r2SCAN gives Sc2Re3Si4 (P21/c) a volume of the conventional unit cell of 270.0 Å³ and a number of atoms in the cell of 18.
r2SCAN gives Ag2GaScS4 (I-4) a volume of the conventional unit cell (16 atoms) of 365.6 Å³ and a volume per atom of 22.85 Å³.
PBE gives SiGe7 (P3m1) a volume of the conventional unit cell of 187.5 Å³, a number of formula units Z of 1 and a volume per atom of 23.44 Å³.
PBEsol predicts that CdSnO2 (I-42d) has a volume of the conventional unit cell (Z = 4) of 277.8 Å³.
SCAN+rVV10 gives SrAgGa3 (I4mm) a volume of the conventional unit cell (Z = 2) of 208.2 Å³.
r2SCAN gives dititanium carbide (P-31m) a volume of the conventional unit cell (9 atoms) of 116.9 Å³.
PBE gives ordered Zr0.5Ti0.5O2 (I-4m2) a volume of the conventional unit cell (12 atoms) of 157.6 Å³.
r²SCAN+rVV10 gives Mg2ZrI6 (P21/m) a volume of the conventional unit cell of 605.0 Å³, a number of formula units Z of 2 and a volume per atom of 33.61 Å³.
PET-OMat-S (machine-learned potential) predicts that CoTe5 (P2/m) (remark: doubtful) has a volume of the conventional unit cell of 181.8 Å³, a number of formula units Z of 1 and a volume per atom of 30.30 Å³.
PET-OMat-S (machine-learned potential) predicts that PbGe3STe2Se (Cm) has a volume of the conventional unit cell of 438.6 Å³, a number of formula units Z of 2 and a volume per atom of 27.41 Å³.
PBE predicts that Mg3F2Br4 (I4/mmm) has a volume of the conventional unit cell of 472.4 Å³ and a number of atoms in the cell of 18.
PBE predicts that AuSbTe2 (R3m) has a volume of the conventional unit cell (hexagonal axes, 12 atoms) of 334.7 Å³.
r2SCAN gives LaCrMoN4 (Pnma) a volume of the conventional unit cell of 401.8 Å³ and a number of formula units Z of 4.
rVV10 predicts that C17H10N5O8Se4 (P-1) has a volume of the conventional unit cell of 1059 Å³ and a number of atoms in the cell of 88.
optB88-vdW gives ordered Ge0.5Si0.5O2 (C2221) a volume of the conventional unit cell (24 atoms) of 318.8 Å³.
r²SCAN+rVV10 predicts that TiOS (P213) has a volume of the conventional unit cell (12 atoms) of 157.3 Å³.